[r²SCAN] orthorhombic Rh₂Be₇ intermetallic in Cmcm, no. 63: nearest neighbours (Be–Be) = 2.07 Å, nearest neighbours (Rh–Be) = 2.40 Å
[r²SCAN] CaAu5Ga2 in Immm: states at the Fermi level per eV per atom of its element (Ca 3d) = 0.35, states at the Fermi level per eV per atom of its element (Au 5d) = 0.092, states at the Fermi level per eV per atom of its element (Ga 4s) = 0.10, states at the Fermi level per eV per atom of its element (Ga 4p) = 0.48